## LaAl3O6 (C2/c)
hybrid DFT (HSE06) results
cell volume V (Z = 4): 522.9 Å³

## GdBO3 (C2/c)
DFT (r2SCAN) results
volume of the unit cell: 679.2 Å³
number of atoms in the cell: 60

## PdZrP2 (P4/nmm)
DFT-PBE results
unit cell volume: 128.7 Å³
number of atoms in the cell: 8

## Si2CO6 (C222)
SevenNet-0+D3(BJ) (machine-learned potential) results
unit cell volume (18 atoms): 211.0 Å³

## NaAlS2 (Pna2_1)
hybrid DFT (HSE06) results
cell volume (16 atoms): 370.4 Å³

## Cu5Si3 (P2_1/m)
DFT (r2SCAN) results
volume of the unit cell: 1061 Å³
number of atoms in the cell: 80

## RhPtCu2Te8 (C2/m)
DFT (r2SCAN) results
cell volume V: 613.9 Å³
number of atoms in the cell: 24

## Hf3VP4 (P3m1)
hybrid DFT (HSE06) results
conventional cell volume (8 atoms): 139.2 Å³

## Cs2LiCuMg2Te4 (C222)
r2SCAN+rVV10 results
cell volume (20 atoms): 640.2 Å³

## Ag4Rh2HgSi (R3m)
DFT (LDA) results
volume of the conventional unit cell (hexagonal axes): 367.4 Å³
number of formula units Z: 3

## Si5C3Ge2 (P3m1)
PET-MAD-S 1.6 (machine-learned potential) results
unit cell volume: 135.2 Å³
number of atoms in the cell: 10

## KH3Se2O6 (Pbcn)
revTPSS results
cell volume V (48 atoms): 707.5 Å³
volume per atom: 14.74 Å³

## Ca3Cd2 (P4/mbm)
DFT (r2SCAN) results
unit cell volume: 318.3 Å³
number of formula units Z: 2

## Au3Cd2 (I4/mmm)
PET-OMAD-S (machine-learned potential) results
remark: doubtful: it relaxed to a cell whose proportions differ from the given one's by over 8%
cell volume: 179.0 Å³
number of atoms in the cell: 10
volume per atom: 17.90 Å³

## Co2PtNi9 (P4/mmm)
PET-OMat-S (machine-learned potential) results
volume of the conventional unit cell: 135.0 Å³
number of atoms in the cell: 12
volume per atom: 11.25 Å³

## VBrCl (P3m1)
r2SCAN+D3(BJ) results
remark: not the ground state
volume of the unit cell: 70.55 Å³
number of formula units Z: 1

## ordered Ba0.5Sr0.5SnS2 (P2/m)
PET-OMat-S (machine-learned potential) results
cell volume V (8 atoms): 226.0 Å³

## Co2NbSi2 (I4/mmm)
hybrid DFT (HSE06) results
cell volume (Z = 2): 123.8 Å³
volume per atom: 12.38 Å³

## Ag2HgGeSTe3 (Cm)
PET-OMat-S (machine-learned potential) results
volume of the unit cell (16 atoms): 497.2 Å³

## WIr3 (Pmmn)
DFT (r2SCAN) results
unit cell volume (8 atoms): 115.8 Å³

## Ti4CdAg (Pmmn)
PET-OMat-S (machine-learned potential) results
unit-cell volume: 213.9 Å³
number of formula units Z: 2

## InTe (P-6m2)
PET-MAD-S 1.6+D3(BJ) (machine-learned potential) results
unit-cell volume: 281.9 Å³
number of atoms in the cell: 8

## MgCu4Bi (F-43m)
DFT (r2SCAN) results
volume of the conventional unit cell (24 atoms): 366.7 Å³

## ordered ZrS1.25Se0.75 (Pm)
PBE+D3(BJ) results
cell volume: 274.5 Å³
number of atoms in the cell: 12

## Zn2Pt3O8 (P-1)
DFT (r2SCAN) results
cell volume: 152.5 Å³
number of atoms in the cell: 13

## K3U2TiS6 (C2/m)
DFT (r2SCAN) results
unit cell volume: 603.8 Å³
number of formula units Z: 2

## GeBi2Te4 (R-3m)
rev-vdW-DF2 results
unit cell volume (hexagonal axes): 680.8 Å³
number of formula units Z: 3

## Sc4HfRu (P4/mmm)
DFT (r2SCAN) results
volume of the conventional unit cell (Z = 1): 131.5 Å³

## Ca2Pd2Ge (C2/c)
DFT-PBEsol results
conventional cell volume: 414.2 Å³
number of atoms in the cell: 20

## Rb2LiTaO4 (Pca2_1)
r2SCANh results
unit cell volume (64 atoms): 1123 Å³

## CdZnSnO4 (Imma)
WC results
unit-cell volume: 363.4 Å³
number of atoms in the cell: 28

## Sn3NiN (Cmcm)
PET-OMat-S (machine-learned potential) results
unit cell volume (Z = 4): 356.9 Å³